r²SCAN predicts that Nb14RhIr (Cmmm) has a Drude plasma energy ħΩ_p of 5.62 eV, a Fermi velocity vF (rms) of 5.04 ×10⁵ m/s, a bulk resistivity × electron mean free path of 8.69 ×10⁻¹⁶ Ω m², a plasma frequency along the direction where it is lowest of 4.96 eV, a maximum Drude plasma frequency of 6.46 eV and a resistivity–mean free path product along the best axis of 6.79 ×10⁻¹⁶ Ω m².

GGA-PBEsol predicts that MgAgCl₃ (R3̄, no. 148) (+1.5% (0001) biaxial strain) has a one-third of the trace of the high-frequency dielectric tensor of 3.621, a static refractive index n(0) averaged over directions of 1.903, a birefringence Δn (ne − no) of -0.046 and a frequency of the lowest Γ-point optical mode (negative values denote imaginary frequencies) of 11.01 cm-1.

HSE06 + SOC gives ScNbS₄ (C2/m, no. 12) a Seebeck coeff. (intrinsic, 3rd most conductive direction, 300 K) of -13 μV/K, a Seebeck coeff. (intrinsic, 3rd most conductive direction, 600 K) of 250 μV/K and a Seebeck coeff. (intrinsic, 3rd most conductive direction, 900 K) of 320 μV/K.

SCAN predicts that V substituting for Ge in α-quartz GeO2 (P3121) (1 in 9) (remark: doubtful) has a calculated maximum bandgap in the neighbourhood of the Fermi energy of 3.017 eV. As measured, undoped GeO2 (hexagonal, quartz type, P3121) has a band gap of 6.6 eV.

HSE predicts that MgHgS2 (Pmmn) (remark: doubtful) has a calculated minimum direct band gap of 1.071 eV.

HSE predicts that Ru substituting for Ni at the NiSi(010)/Si(001) interface (incorporated dose: 1.69x10^14 at/cm2) (remark: an idealized interface; the same calculation in r2SCAN failed its lab check) has a Schottky barrier height for electrons of 0.81 eV and a Schottky barrier height for holes of 0.34 eV.

r²SCAN predicts that BaSbAsO6 (P312) has a shear modulus G of 49.1 GPa, a Young's modulus E of 128 GPa, a Poisson's ratio of 0.30, a crystal density of 5.40 g cm⁻³, a modulus of hydrostatic compression of 100 GPa and a universal elastic anisotropy index of 1.3.

r²SCAN+rVV10 predicts that ordered SnSe₁.₅S₀.₅ (Pm, no. 6) has a distance to the convex hull of 6 meV atom⁻¹, a cohesive energy (E_coh) of 3.48 eV/atom, a crystal density of 5.49 g cm⁻³ and a formation energy with SOC of -0.451 eV/atom.